{"compound": "amorphous Si:H (10 at.% H, 2.382 g/cm3)", "method": "r²SCAN+rVV10", "remark": "a learned potential made the glass", "minimum thermal conductivity κ_min at 300 K from the Cahill model [W/(m K)]": 1.1, "high-temperature minimum thermal conductivity (Cahill model) [W/(m K)]": 1.4, "vL [km s⁻¹]": 7.77, "transverse sound velocity [km s⁻¹]": 4.37}
{"compound": "amorphous As30Si24Te26Se20", "method": "r²SCAN+rVV10", "remark": "a learned potential made the glass; its conductivities tend to be high", "minimum thermal conductivity κ_min at 300 K from the Cahill model [W/(m K)]": 0.28, "high-temperature minimum thermal conductivity (Cahill model) [W/(m K)]": 0.29, "vL [km s⁻¹]": 2.44, "transverse sound velocity [km s⁻¹]": 1.33}